- SrHfN2 in #129: r2SCAN energy of formation -1.62 eV per atom
- TlBi3O4Br2 in #38: r2SCAN largest coupling of a longitudinal thickness vibration 3.4 %, largest longitudinal piezoelectric strain coefficient 15.2 pC/N, largest longitudinal piezoelectric stress coefficient 0.49 C/m², largest longitudinal piezoelectric voltage coefficient 104.9 mV m/N, hydrostatic piezoelectric coefficient 8.9 pC/N, largest piezoelectric shear coefficient 41.7 pC/N
- B2 YAu in Pm-3m: r2SCAN energy of formation -0.94 eV per atom
- SiGe in #187, (10-10) biaxial strain, ε∥ = -3.6%, ε⊥ = 0: HSE06 calculated band gap 0.53 eV [expt.: Si0.5Ge0.5 (alloy, amorphous): optical gap 1.45 eV (film, hydrogenated a-Si,Ge:H, about 50 at.% Ge, glow discharge, Tauc plot)]
- wurtzite carborundum, at 6 GPa: GFN1-xTB (tight binding) lowest optical phonon at the zone centre (negative if imaginary) 230.9 cm⁻¹
- zinc germanium dinitride in #14: HSE06@PBE calculated band gap 3.02 eV [expt.: ZnGeN2 (orthorhombic, Pna21): band gap 3.3 eV (direct)]
- CsCl-type CaTl in #221: PBEsol bulk modulus 37 GPa
- SrMg4Se5 in #44: r2SCAN calculated band gap 2.16 eV